Calculated properties

Task: estimate the PBEsol+DMFT result for a sheet of VSe2 (space group P63/mmc) (1 layer).
Answer: largest persistent d-electron local moment in the paramagnet 0.628 Bohr magnetons, largest instantaneous d-shell magnetic moment 1.925 Bohr magnetons and quasiparticle mass renormalisation 1.646

Task: estimate the r2SCAN+rVV10 result for In₂Bi (space group Immm).
Answer: lightness in the CIE L*a*b* color space 91, a* value 2, CIELAB b* 2 and C* 3

Q: What does r2SCAN+rVV10 with HSE06 band edges give for interstitial Te in Cd₄Te₃Se (space group P4̄3m) (defect formation energy minimized over growth conditions)?
A: The formation energy at the VBM for charge state +4 is 1.94 eV, the formation energy at the VBM for charge state +3 is 1.72 eV, the formation energy at the VBM for charge state +2 is 1.22 eV, the formation energy at the VBM for charge state +1 is 1.35 eV, the formation energy at the VBM for charge state 0 is 1.64 eV and the formation energy at the VBM for charge state -1 is 3.90 eV.

Task: estimate the GGA-PBEsol result for TiMo7 (space group P4/mmm) (-3% biaxial strain in the (001) plane, other dimensions held).
Answer: softest optical mode frequency at q = 0 (negative if unstable) 169.3 cm⁻¹